With DFT (r2SCAN), we obtain for WPt2Ni (space group I4/mmm, no. 139) a resistivity from phonons at 300 K (in the basal plane) of 18.73 μΩ cm, a resistivity from phonons at 300 K (along c) of 34.12 μΩ cm, an electron-phonon coupling constant λ of 0.371 and an electrons' mean free path at 300 K of 5.935 nm.